## orthorhombic Cd₄Te₃S in Pmm2, No. 25
r2SCAN+rVV10 and r2SCAN results
elastic constant (C44): 19.8 GPa
elastic constant (C55): 19.7 GPa
elastic constant (C66): 8.4 GPa

## tetragonal YAgCr₂O₈ in I4̄, No. 82
DFT (r2SCAN) results
elastic constant (C16): 11.2 GPa

## monoclinic Ba₅WN₅ in C2/m, No. 12
r2SCAN+rVV10 results
elastic constant (C11): 68.6 GPa
elastic constant (C12): 27.5 GPa
elastic constant (C13): 13.6 GPa
elastic constant (C22): 82.7 GPa
elastic constant (C23): 25.3 GPa
elastic constant (C33): 45.9 GPa

## monoclinic Co₂Ni₈Zn in C2/m, No. 12
DFT (r2SCAN) results
elastic constant (C11): 356 GPa
elastic constant (C12): 166 GPa
elastic constant (C13): 104 GPa
elastic constant (C22): 271 GPa
elastic constant (C23): 174 GPa
elastic constant (C33): 358 GPa

## Zn₂SiO₄-II
DFT (r2SCAN) results
elastic constant (C11): 186 GPa
elastic constant (C12): 131 GPa
elastic constant (C13): 131 GPa
elastic constant (C33): 193 GPa
elastic constant (C44): 71.7 GPa
elastic constant (C66): 51.3 GPa

## orthorhombic Sr₅ZnIn₂ in Pbam, No. 55
DFT (r2SCAN) results
elastic constant (C44): 17.0 GPa
elastic constant (C55): 20.4 GPa
elastic constant (C66): 16.3 GPa

## monoclinic PtGeO₄ in P2/m, No. 10
DFT (r2SCAN) results
elastic constant (C11): 291 GPa
elastic constant (C12): 134 GPa
elastic constant (C13): 247 GPa
elastic constant (C22): 530 GPa
elastic constant (C23): 182 GPa
elastic constant (C33): 342 GPa

## orthorhombic VCoP in Pnma, No. 62
DFT (r2SCAN) results
elastic constant (C44): 148 GPa
elastic constant (C55): 155 GPa
elastic constant (C66): 161 GPa